Computed values

* NbMo2 (Fmmm, orthorhombic), (010) face, 6.8 Å thin film: PBEsol electron work function 4.7 eV
* MgBeSe2 (P3m1, trigonal): MS2 me* 0.25 m_e
* Li3AlF6 (Pna21): r2SCAN, an upper bound polar well depth 10.5 meV/atom, polarisation switching energy barrier Eb 10.5 meV/atom
* NaCa2MgPd2Cd4 (P4/mbm, tetragonal): r²SCAN density ρ 5.83 g cm⁻³, decomposition energy ΔEd (compound minus competing phases) 31 meV/atom, cohesive energy Ec 2.38 eV/atom, DOS at the Fermi level 0.43 per eV per atom
* MgMn2Ti3O8 (R-3m, rhombohedral): r²SCAN maximum local magnetic moment 3.94 Bohr magnetons, saturation magnetic polarisation Js 0.00 T, FM stabilisation energy against the most favourable competing order -30 meV per magnetic atom
* TlAg2CuTe2 (C2/m): r2SCAN+rVV10 density ρ 8.20 g cm⁻³, decomposition energy ΔEd (compound minus competing phases) 41 meV/atom, cohesive energy Ec 3.09 eV/atom
* BiSbSTe2 (R3m, rhombohedral), 2D sheet, 2-layer slab: PBE+D3(BJ) energy of cleavage 0.5 J m⁻²
* RaCeO3 (Imma, orthorhombic): HSE06 calculated VBM–CBM gap 4.1 eV
* MnMo2O4 (Fd-3m, cubic): r2SCAN+U+rVV10 maximum local magnetic moment 4.06 Bohr magnetons, saturation magnetic polarisation Js 0.00 T, FM stabilisation energy against the most favourable competing order -143.7 meV per magnetic atom
* TiAl3-type NbGa3, biaxial ε∥ = -0.75%, (001) plane: PBEsol length of lattice vector a 3.745 Å, cell parameter along the c axis 8.704 Å, density ρ 8.217 g cm⁻³, mean NN distance 2.648 Å, minimum distance from Nb to its nearest neighbors 2.648 Å, longest Nb bond length in the first coordination shell 2.871 Å [experimental value: unstrained NbGa3 (D022, I4/mmm): a = 3.78, c = 8.71 Å]
* Mo3P5 (P-6m2, hexagonal): r²SCAN E_form -0.6 eV/atom
* Pr2Fe3B12 (Pmm2, orthorhombic): PBE density ρ 5.83 g cm⁻³, decomposition energy ΔEd (compound minus competing phases) 175 meV/atom, DOS at the Fermi level 0.40 per eV per atom
* ZrRuNiSi2 (I-4m2, tetragonal): SevenNet-0 (machine-learned potential) G_Hill 42.19 GPa, E_VRH 117.0 GPa, elastic stiffness coefficient c11 199.9 GPa, elastic stiffness coefficient c12 136.3 GPa, elastic stiffness coefficient c13 157.7 GPa, elastic stiffness coefficient c33 274.3 GPa
* ordered Mg0.75Cd0.25Se (P-43m, cubic): mBJ calculated VBM–CBM gap 3.3 eV
* Ba2PaSbO6 (R3, rhombohedral): HSE06 calculated direct band gap 3.51 eV
* PdSeIBr (P-1, triclinic): r2SCAN+rVV10, averaged at 300 K avg. mh* 0.82 m_e